ZrTiFe2Ir2Ga2 in P-4m2 by DFT (r2SCAN) -> cell volume V 112.1 Å³, number of atoms in the cell 8
SnGe3S2Se2 in Pm by rev-vdW-DF2 -> cell volume V (8 atoms) 186.9 Å³
Ag3Cu2AuSn2 in R3m by DFT-PBEsol -> cell volume V (hexagonal axes) 407.9 Å³, number of formula units Z 3
AgAlSe2 in P3m1 by revTPSS -> cell volume V 84.74 Å³, number of atoms in the cell 4
Fe5B2Ge in I4/mcm by PET-OMat-S (machine-learned potential) -> cell volume V (32 atoms) 323.9 Å³
CaGe2O5 in P-1 by rigid-ion Morse (force field) (remark: doubtful) -> cell volume V (16 atoms) 189.1 Å³
Sn2SSeTe2 in Pm by rVV10 (remark: doubtful: it relaxed to a cell whose proportions differ from the given one's by over 8%) -> cell volume V 172.4 Å³, number of formula units Z 1, volume per atom 28.73 Å³
EuRu6Ga3Ge in P-6m2 by PBE+U -> cell volume V 179.2 Å³, number of formula units Z 1